LuBeTaO5 in C2/c by r²SCANh => conventional cell volume 354.6 Å³, number of formula units Z 4
WSTe in P-6m2 by PBE+D3(BJ) => unit cell volume (Z = 2) 123.3 Å³
ZrAgAl2 in P4/mmm by optB88-vdW => volume of the conventional unit cell (4 atoms) 72.31 Å³
cubic IrCoAl2 in Fm-3m by SevenNet-0 (machine-learned potential) => unit cell volume (16 atoms) 205.6 Å³, volume per atom 12.85 Å³
AsI3 in R-3 by SevenNet-0+D3(BJ) (machine-learned potential) => conventional cell volume (hexagonal axes) 905.5 Å³, number of formula units Z 6
orthorhombic CaBi2 in Cmcm by PBE+D3 => conventional cell volume (Z = 4) 357.1 Å³
tetragonal MgZr3N4 in I4/mmm by r²SCAN+rVV10 => unit cell volume 185.8 Å³, number of atoms in the cell 16, volume per atom 11.61 Å³
trigonal AgTiTe2 in P-3m1 by optB86b-vdW => unit cell volume (Z = 1) 96.92 Å³, volume per atom 24.23 Å³
orthorhombic zinc metagermanate in Ibam by MACE-MPA-0 (machine-learned potential) (remark: doubtful: it relaxed to a cell whose proportions differ from the given one's by over 8%) => volume of the unit cell (Z = 8) 585.4 Å³, volume per atom 14.63 Å³
tetragonal hafnium germanate in P-4m2 by revPBE => unit cell volume (6 atoms) 66.82 Å³
trigonal Mg6TeSe5 in P31m by LDA => unit-cell volume 324.0 Å³, number of atoms in the cell 12, volume per atom 27.00 Å³
Ti2Nb3CN4 in Immm by GGA-PBEsol => unit cell volume (20 atoms) 202.8 Å³